Computed values

Compound, Space group, Case, Functional, Remark, Result
Pb2Ti3O8, C2/m, interstitial Pb, HSE06, further charges may be stable, transition level above valence band (+4/+2) 0.68 eV; transition level below conduction band (+4/+2) 2.14 eV; transition level above valence band (+2/+1) 1.85 eV; transition level below conduction band (+2/+1) 0.97 eV; transition level above valence band (+1/-1) 2.27 eV; transition level below conduction band (+1/-1) 0.54 eV
2H-YCuO2, P63/mmc, Mg on Cu's site, HSE06, -, transition level above valence band (+1/0) 2.55 eV; transition level below conduction band (+1/0) 1.39 eV; transition level above valence band (0/-1) 2.66 eV; transition level below conduction band (0/-1) 1.29 eV; transition level above valence band (-1/-3) 3.54 eV; transition level below conduction band (-1/-3) 0.41 eV
a-Y2O3, -, "Ga_{Y} defect, site-averaged", HSE06, this method failed its lab check; a learned potential made the glass; the carrier often lies away from the defect, transition level above valence band (+1/0) 0.92 eV; transition level below conduction band (+1/0) 4.28 eV
GaAl3As4, P-43m, Fe_{Ga} defect, HSE06, -, transition level above valence band (0/-1) 0.71 eV; transition level below conduction band (0/-1) 1.19 eV
Zn3Se2S, Cc, "Se_{Zn} defect, Wyckoff site 4a, x = 0.0, y = 0.24, z = 0.51", HSE06, further charges may be stable, transition level above valence band (+2/+1) 0.19 eV; transition level below conduction band (+2/+1) 2.49 eV; transition level above valence band (+1/0) 0.69 eV; transition level below conduction band (+1/0) 1.98 eV; transition level above valence band (0/-2) 1.99 eV; transition level below conduction band (0/-2) 0.68 eV
BaZnPF, P4/nmm, Ni_{Zn} defect, r2SCAN with HSE06 band edges, -, transition level above valence band (+1/0) 0.36 eV; transition level below conduction band (+1/0) 0.87 eV; transition level above valence band (0/-1) 1.00 eV; transition level below conduction band (0/-1) 0.22 eV
Ca2LaNbO6, Pc, "F_{O} defect, Wyckoff site 2a, x = 0.97, y = 0.47, z = 0.81", HSE06, further charges may be stable, transition level above valence band (+1/0) 4.43 eV; transition level below conduction band (+1/0) 0.67 eV
c-indium oxide, -, Ti_{In}-Mg_{In} complex, HSE06, the host may rearrange around Mg_In–Ti_In(+2), transition level above valence band (+2/+1) 0.20 eV; transition level below conduction band (+2/+1) 2.40 eV